Task: estimate the rev-vdW-DF2 result for ZrSnSe2Te2 [P-3m1].
Answer: conventional cell volume (Z = 1) 173.2 Å³

Q: What does DFT (r2SCAN) give for Sc3ZrC2Se2 [P3m1]?
A: The conventional cell volume (Z = 1) is 131.1 Å³.

Q: What does hybrid DFT (HSE06) give for ordered In0.5Al0.25Ga0.25Te [I-42m]?
A: The volume of the unit cell (16 atoms) is 497.0 Å³ and the volume per atom is 31.06 Å³.

Task: estimate the DFT (PBEsol) result for KBiO2 [C2/c].
Answer: unit cell volume (16 atoms) 300.1 Å³

Q: What does DFT (PBE) give for ScTaGe4 [F222]?
A: The unit cell volume (24 atoms) is 412.2 Å³.

Q: What does DFT (r2SCAN) give for Hf2CrMn [Fm-3m]?
A: The unit cell volume is 267.0 Å³ and the number of atoms in the cell is 16.

Task: estimate the DFT (r2SCAN) result for K2Ag2TiS4 [P1].
Answer: unit cell volume 456.0 Å³, number of atoms in the cell 18 and volume per atom 25.33 Å³

Task: estimate the PET-OMAD-S (machine-learned potential) result for CsAlTe2 [C2/c].
Answer: volume of the conventional unit cell (Z = 4) 631.1 Å³

Task: estimate the DFT (r2SCAN) result for YIr3 [Pbcm].
Answer: unit-cell volume 840.0 Å³ and number of formula units Z 12

Q: What does DFT (PBEsol) give for GeC7 [P-43m]?
A: The volume of the conventional unit cell is 57.22 Å³ and the number of atoms in the cell is 8.

Q: What does DFT (r2SCAN) give for Na2AgCl3 [I4/mmm]?
A: The cell volume V (Z = 2) is 261.0 Å³.

Q: What does PET-OMat-S (machine-learned potential) give for La2AlFeO6 [P4/mmm]?
A: The unit cell volume is 113.3 Å³ and the number of formula units Z is 1.